First-principles data

Q: What does DFT (r2SCAN) give for Au<sub>3</sub>Ag (space group P6<sub>3</sub>/mmc, No. 194)?
A: The E_above_hull is 10 meV per atom, the E<sub>coh</sub> per atom is 3.33 eV per atom, the electronic DOS g(E<sub>F</sub>) is 0.27 per eV per atom, the unrenormalized Sommerfeld coefficient γ<sub>0</sub> is 2.56 mJ/(mol K²), the mass density is 16.58 g/cm^3 and the spin-orbit-corrected formation energy per atom is -0.045 eV per atom.

Q: What does r2SCAN+rVV10 give for a-Al<sub>0.51</sub>Mg<sub>0.29</sub>Y<sub>0.2</sub>O<sub>1.14</sub>N<sub>0.14</sub> (remark: a learned potential made the glass)?
A: The phonon entropy at room temperature is 1.89 k_B per atom and the zero-point vibrational energy is 80.2 meV per atom.

Task: estimate the DFT (r2SCAN) result for Au-substituted Pd<sub>2</sub>In (2 of 16 Pd sites).
Answer: volume change on formation from the elements -11.41 %, Δ<sub>f</sub>H -0.5443 eV/atom and ΔE vs. competing phases -0.0080 eV/atom

Task: estimate the DFT (r2SCAN) result for Ni<sub>6</sub>Si<sub>2</sub>P (space group P-62m, No. 189).
Answer: E_above_hull 0.0 meV per atom, E<sub>coh</sub> per atom 5.05 eV per atom, electronic DOS g(E<sub>F</sub>) 0.21 per eV per atom, unrenormalized Sommerfeld coefficient γ<sub>0</sub> 4.50 mJ/(mol K²) and mass density 7.45 g/cm^3

Q: What does DFT (r2SCAN) give for Ca2AuSb (space group Fm-3m)?
A: The softest optical mode frequency at q = 0 (negative if unstable) is 44.43 cm^-1, the direction-averaged CLTE at room temperature is 22.56 ppm/°C, the macroscopic Grüneisen parameter at room temperature is 2.145, the C<sub>p</sub>(300 K) is 101.24 J/(mol K) and the 298.15 K entropy is 186.96 J/(mol K).

Task: estimate the PBEsol+DMFT result for Ga<sub>3</sub>NiAg<sub>2</sub>La<sub>3</sub> (space group P-62m, No. 189).
Answer: electronic specific-heat coefficient γ 16.443 mJ/(mol K²)

Q: What does DFT (PBEsol) give for NbAg<sub>3</sub>Se<sub>2</sub>Te<sub>2</sub> (space group Cmm2, No. 35)?
A: The softest optical mode frequency at q = 0 (negative if unstable) is 40.34 cm^-1, the mean electronic dielectric constant ε<sub>∞</sub> is 7.092, the direction-averaged CLTE at room temperature is 11.35 ppm/°C, the macroscopic Grüneisen parameter at room temperature is 0.641, the C<sub>p</sub>(300 K) is 192.72 J/(mol K) and the 298.15 K entropy is 333.36 J/(mol K).

Q: What does PBEsol+DMFT give for Fe<sub>2</sub>LaPN (space group Cmcm, No. 63)?
A: The electronic specific-heat coefficient γ is 13.240 mJ/(mol K²).